Calculated properties

P-type conduction in Ca3Ga2Ge4O14 in No. 5 was studied in HSE06 + spin-orbit coupling (remark: The holes are so heavy that they may hop rather than move in bands, which the calculation assumes), where its S (600 K, doping 1e+18 cm⁻³) equals 773 μV/K, its S (600 K, doping 1e+19 cm⁻³) equals 575 μV/K, its S (600 K, doping 1e+20 cm⁻³) equals 376 μV/K and its S (600 K, doping 1e+21 cm⁻³) equals 171 μV/K. Within r2SCAN + spin-orbit coupling, holes in Cu2ZnGeTe2S2 in C2 (remark: The undoped crystal's own electrons and holes change the coefficient by 10 μV/K or more up to 10¹⁹ per cm³ at 600 K and up to 10²⁰ at 900 K, and the second set's often at heavier doping and lower temperature too. Those values, of which some even have their sign reversed, hang on the gap, and on giving electrons and holes the same relaxation time. r2SCAN usually makes a gap too narrow. HSE06 gives these bands a gap of 0.93 eV) is found to have a S (600 K, doping 1e+18 cm⁻³) of -65 μV/K, a S (600 K, doping 1e+19 cm⁻³) of 375 μV/K, a S (600 K, doping 1e+20 cm⁻³) of 256 μV/K and a S (600 K, doping 1e+21 cm⁻³) of 121 μV/K. Conduction electrons in AgPS3 in No. 12 was studied in r2SCAN + spin-orbit coupling, where its S (600 K, doping 1e+18 cm⁻³) equals -644 μV/K, its S (600 K, doping 1e+19 cm⁻³) equals -446 μV/K, its S (600 K, doping 1e+20 cm⁻³) equals -253 μV/K and its S (600 K, doping 1e+21 cm⁻³) equals -100 μV/K. P-type conduction in Ca4MgSe5 in No. 166 was studied in r2SCAN + spin-orbit coupling, where its S (600 K, doping 1e+18 cm⁻³) equals 575 μV/K, its S (600 K, doping 1e+19 cm⁻³) equals 378 μV/K, its S (600 K, doping 1e+20 cm⁻³) equals 191 μV/K and its S (600 K, doping 1e+21 cm⁻³) equals 70 μV/K. Within r2SCAN + spin-orbit coupling, electrons in Ba4Zr3S10 in I4/mmm (remark: The undoped crystal's own electrons and holes change the coefficient by 10 μV/K or more up to 10¹⁸ per cm³ at 900 K, and the second set's often at heavier doping and lower temperature too. Those values hang on the gap, and on giving electrons and holes the same relaxation time. r2SCAN usually makes a gap too narrow. HSE06 gives these bands a gap of 1.18 eV) is found to have a S (600 K, doping 1e+18 cm⁻³) of -504 μV/K, a S (600 K, doping 1e+19 cm⁻³) of -309 μV/K and a S (600 K, doping 1e+20 cm⁻³) of -122 μV/K. P-type conduction in GeN4SiZn2 in No. 4 was studied in HSE06 + spin-orbit coupling, where its S (600 K, doping 1e+18 cm⁻³) equals 802 μV/K, its S (600 K, doping 1e+19 cm⁻³) equals 603 μV/K, its S (600 K, doping 1e+20 cm⁻³) equals 406 μV/K and its S (600 K, doping 1e+21 cm⁻³) equals 219 μV/K. Holes in CuAlSiSe4 in I-4 was studied in r2SCAN + spin-orbit coupling, where its S (600 K, doping 1e+18 cm⁻³) equals 811 μV/K, its S (600 K, doping 1e+19 cm⁻³) equals 612 μV/K, its S (600 K, doping 1e+20 cm⁻³) equals 414 μV/K and its S (600 K, doping 1e+21 cm⁻³) equals 214 μV/K. Conduction electrons in cubic perovskite AlO3Pr was studied in DFT-HSE06, where its S (600 K, doping 1e+18 cm⁻³) equals -526 μV/K, its S (600 K, doping 1e+19 cm⁻³) equals -329 μV/K and its S (600 K, doping 1e+20 cm⁻³) equals -149 μV/K. Within HSE06 + spin-orbit coupling, conduction electrons in IO4Tl in No. 88 is found to have a S (600 K, doping 1e+18 cm⁻³) of -663 μV/K, a S (600 K, doping 1e+19 cm⁻³) of -465 μV/K, a S (600 K, doping 1e+20 cm⁻³) of -270 μV/K and a S (600 K, doping 1e+21 cm⁻³) of -102 μV/K. Electrons in BiSe2 in C2/m was studied in r2SCAN + spin-orbit coupling (remark: The undoped crystal's own electrons and holes change the coefficient by 10 μV/K or more up to 10¹⁸ per cm³ at 600 K and up to 10¹⁹ at 900 K, and the second set's often at heavier doping and lower temperature too. Those values hang on the gap, and on giving electrons and holes the same relaxation time. r2SCAN usually makes a gap too narrow. HSE06 gives these bands a gap of 0.70 eV), where its S (600 K, doping 1e+18 cm⁻³) equals -425 μV/K, its S (600 K, doping 1e+19 cm⁻³) equals -298 μV/K, its S (600 K, doping 1e+20 cm⁻³) equals -173 μV/K and its S (600 K, doping 1e+21 cm⁻³) equals -59 μV/K. Within r2SCAN + spin-orbit coupling, p-type conduction in Ag3S2SbSe2 in No. 5 (remark: The undoped crystal's own electrons and holes change the coefficient by 10 μV/K or more up to 10¹⁸ per cm³ at 600 K and up to 10¹⁹ at 900 K, and the second set's often at heavier doping and lower temperature too. Those values, of which some even have their sign reversed, hang on the gap, and on giving electrons and holes the same relaxation time. r2SCAN usually makes a gap too narrow. HSE06 gives these bands a gap of 1.07 eV) is found to have a S (600 K, doping 1e+18 cm⁻³) of 562 μV/K, a S (600 K, doping 1e+19 cm⁻³) of 416 μV/K, a S (600 K, doping 1e+20 cm⁻³) of 243 μV/K and a S (600 K, doping 1e+21 cm⁻³) of 127 μV/K. Within HSE06 + spin-orbit coupling, conduction electrons in H3NNaO3P in No. 173 is found to have a S (600 K, doping 1e+18 cm⁻³) of -495 μV/K, a S (600 K, doping 1e+19 cm⁻³) of -300 μV/K and a S (600 K, doping 1e+20 cm⁻³) of -125 μV/K. Within r2SCAN + spin-orbit coupling, p-type conduction in inverse perovskite GeOSr3 in No. 62 (remark: The undoped crystal's own electrons and holes change the coefficient by 10 μV/K or more up to 10¹⁸ per cm³ at 600 K and up to 10¹⁹ at 900 K, and the second set's often at heavier doping and lower temperature too. Those values hang on the gap, and on giving electrons and holes the same relaxation time. r2SCAN usually makes a gap too narrow. HSE06 gives these bands a gap of 0.70 eV) is found to have a S (600 K, doping 1e+18 cm⁻³) of 495 μV/K, a S (600 K, doping 1e+19 cm⁻³) of 324 μV/K and a S (600 K, doping 1e+20 cm⁻³) of 160 μV/K. Within HSE06 + spin-orbit coupling, conduction electrons in AgBaSSe2Y in No. 63 is found to have a S (600 K, doping 1e+18 cm⁻³) of -523 μV/K, a S (600 K, doping 1e+19 cm⁻³) of -327 μV/K, a S (600 K, doping 1e+20 cm⁻³) of -148 μV/K and a S (600 K, doping 1e+21 cm⁻³) of -44 μV/K. P-type conduction in OSb2Se2 in No. 12 was studied in HSE06 + spin-orbit coupling, where its S (600 K, doping 1e+18 cm⁻³) equals 746 μV/K, its S (600 K, doping 1e+19 cm⁻³) equals 548 μV/K, its S (600 K, doping 1e+20 cm⁻³) equals 350 μV/K and its S (600 K, doping 1e+21 cm⁻³) equals 158 μV/K. Within r2SCAN + spin-orbit coupling, electrons in Zn2GeTe4 in I-42m (remark: The undoped crystal's own electrons and holes change the coefficient by 10 μV/K or more up to 10¹⁸ per cm³ at 600 K and up to 10¹⁹ at 900 K, and the second set's often at heavier doping and lower temperature too. Those values hang on the gap, and on giving electrons and holes the same relaxation time. r2SCAN usually makes a gap too narrow. HSE06 gives these bands a gap of 0.88 eV) is found to have a S (600 K, doping 1e+18 cm⁻³) of -409 μV/K, a S (600 K, doping 1e+19 cm⁻³) of -319 μV/K, a S (600 K, doping 1e+20 cm⁻³) of -160 μV/K and a S (600 K, doping 1e+21 cm⁻³) of -68 μV/K. Within r2SCAN + spin-orbit coupling, conduction electrons in ordered Sc0.125Ga0.875N in No. 8 is found to have a S (600 K, doping 1e+18 cm⁻³) of -383 μV/K, a S (600 K, doping 1e+19 cm⁻³) of -195 μV/K and a S (600 K, doping 1e+20 cm⁻³) of -62 μV/K. Within r2SCAN + spin-orbit coupling, holes in KGaH4 in Pnma is found to have a S (600 K, doping 1e+18 cm⁻³) of 771 μV/K, a S (600 K, doping 1e+19 cm⁻³) of 573 μV/K, a S (600 K, doping 1e+20 cm⁻³) of 376 μV/K and a S (600 K, doping 1e+21 cm⁻³) of 187 μV/K. Within r2SCAN + spin-orbit coupling, holes in Li4Ca2MgSi2N6 in C2/m is found to have a S (600 K, doping 1e+18 cm⁻³) of 773 μV/K, a S (600 K, doping 1e+19 cm⁻³) of 575 μV/K, a S (600 K, doping 1e+20 cm⁻³) of 378 μV/K and a S (600 K, doping 1e+21 cm⁻³) of 187 μV/K. P-type conduction in Bi2Ge3Se6 in No. 160 was studied in r2SCAN + spin-orbit coupling (remark: The undoped crystal's own electrons and holes change the coefficient by 10 μV/K or more up to 10²⁰ per cm³ at 300 K, up to 10²¹ at 600 K and up to 10²¹ at 900 K, and the second set's often at heavier doping and lower temperature too. Those values, of which some even have their sign reversed, hang on the overlap, and on giving electrons and holes the same relaxation time. r2SCAN can close a real gap. HSE06 gives these bands no gap), where its S (600 K, doping 1e+18 cm⁻³) equals -7 μV/K and its S (600 K, doping 1e+19 cm⁻³) equals -7 μV/K. Within r2SCAN + spin-orbit coupling, conduction electrons in MgSe in No. 160 is found to have a S (600 K, doping 1e+18 cm⁻³) of -389 μV/K, a S (600 K, doping 1e+19 cm⁻³) of -200 μV/K and a S (600 K, doping 1e+20 cm⁻³) of -64 μV/K. Electrons in PbZrO4 in I41/a was studied in HSE06 + spin-orbit coupling, where its S (600 K, doping 1e+18 cm⁻³) equals -479 μV/K, its S (600 K, doping 1e+19 cm⁻³) equals -285 μV/K and its S (600 K, doping 1e+20 cm⁻³) equals -116 μV/K. Conduction electrons in hexagonal antiperovskite Ba3NSb was studied in HSE06 + spin-orbit coupling, where its S (600 K, doping 1e+18 cm⁻³) equals -547 μV/K, its S (600 K, doping 1e+19 cm⁻³) equals -352 μV/K, its S (600 K, doping 1e+20 cm⁻³) equals -176 μV/K and its S (600 K, doping 1e+21 cm⁻³) equals -87 μV/K. Within HSE06 + spin-orbit coupling, p-type conduction in Ruddlesden-Popper Ba2O4Zr is found to have a S (600 K, doping 1e+18 cm⁻³) of 789 μV/K, a S (600 K, doping 1e+19 cm⁻³) of 590 μV/K, a S (600 K, doping 1e+20 cm⁻³) of 393 μV/K and a S (600 K, doping 1e+21 cm⁻³) of 201 μV/K.